Computed values

crystal; space group; theory; remark; net magnetization [μB/atom]
CsSbAsF7; P21; r2SCAN+D3; -; 0.0
pyrite-type CdS₂; -; HSE06 hybrid DFT; -; 0.0
sulvanite Cu₃TaTe₄; -; HSE06 hybrid DFT; -; 0.0
monoclinic copper nickel sulfide CuNiS₄; P2₁/c; DFT (PBE); -; 0.0
triclinic calcium mercury zinc fluoride Ca₂Hg₃Zn₂F₁₀; P1̄; r2SCAN meta-GGA; -; 0.0
tetragonal calcium lanthanum tin hydride CaLaSnH; P4/nmm; r2SCAN meta-GGA; -; 0.0
trigonal K₂SiH₆; P3̄m1; r2SCAN meta-GGA; -; 0.0
hexagonal Mg₃AuCd₃Ga₂ intermetallic; P6̄2m; r2SCAN meta-GGA; -; 0.0
hexagonal yttrium rhenium boride YRe₃B₂; P6/mmm; r2SCAN meta-GGA; -; 0.0
rhombohedral lithium silver gold telluride Li₃Ag₉Au₄Te₈; R3; r2SCAN+rVV10; -; 0.0
BaCuF2; Fm-3m; DFT (PBE); -; 0.0
rhombohedral GeAs; R3m; optB86b-vdW; -; 0.0
monoclinic V₄C₂N; C2/c; r2SCAN meta-GGA; -; 0.0
Ca3N2; C2/m; r2SCAN meta-GGA; -; 0.0
TiTaTe4; P2/m; r2SCAN+rVV10; -; 0.0
orthorhombic cesium yttrium cadmium telluride CsYCdTe₃; Cmcm; r2SCAN+rVV10; -; 0.0
Li2MgGeSe4; I-4; HSEsol; -; 0.0
NaZrReH6; P63mc; r2SCAN meta-GGA; -; 0.0
Tm2NiPd3Pb2; Pn-3m; DFT (PBEsol); 4f moments left out; 0.0
tetragonal lithium palladium hydride LiPd₂H₂; I4/mmm; DFT (PBEsol); -; 0.0
tetradymite Bi₂Te₂S; -; rev-vdW-DF2; -; 0.0
cubic Fe₃Co₄Ga intermetallic; Im3̄m; DFT (PBE); -; 1.8
tetragonal lead tungsten oxide PbWO₄; I4₁/amd; r2SCAN meta-GGA; -; 0.0
monoclinic potassium manganese iodide K₂MnI₄; P2₁/m; r2SCAN+rVV10; -; 0.0